Calculated properties

Within r²SCAN, ZnCsBP$_2$O$_8$ (P-1) is found to have an electron Frohlich coupling of 3.80, an electron polaron binding of 171 meV, an electron polaron mass of 1.3 m_e and a mean longitudinal polar phonon of 43 meV.
Within HSE, BaPdAs2O7 (C2/m) is found to have a calculated least direct gap of 3.39 eV and a calculated band gap with spin-orbit coupling of 3.29 eV.
Ti3Ir2NiAl3 (P-62m) (+3% biaxial strain in the (0001) plane) was studied in GGA-PBEsol, where its calculated band gap equals 0.0 eV.
Within GGA-PBEsol, AgZr$_2$Y$_2$ (I4/mmm) is found to have a lowest optical phonon at the zone centre (negative if imaginary) of 76.78 cm⁻¹.
Ti$_4$Ge$_3$Si (P2$_1$/m) was studied in r²SCAN, where its shear modulus equals 84.9 GPa, its Young's modulus equals 212 GPa, its Poisson ratio equals 0.25, its density equals 5.81 g/cm³, its hydrostatic bulk modulus equals 140 GPa and its universal anisotropy index equals 0.43.
an YAg (110) (Pm-3m)/Gd$_2$O$_3$ (110) (Ia-3) junction was studied in r²SCAN+rVV10 (remark: this method failed a lab check: work of separation), where its work of separation equals 2.09 J/m².
The (100) surface of GaNiLa (P2$_1$/c) (La-terminated, with Ga beneath) was studied in r²SCAN, where its outer atoms move out from slab middle (La) equals -0.07 Å.
Within r²SCAN, AlRh$_6$Cr$_5$ (Immm) is found to have a resistivity times mean free path along worst axis of 22.0 ×10⁻¹⁶ Ω m².